DFT results

formula & space group & theory & theoretical band gap [eV] \\
\hline
Sr2Ca2Mg2As3P & Cm & HSE06 & 1.63 \\
Sr2EuTaO6 & #148 & HSE06 & 3.85 \\
SrFeRuAs2 & I-4m2 & HSE06 & 0.00 \\
TlNbO4 & #13 & HSE06 & 3.56 \\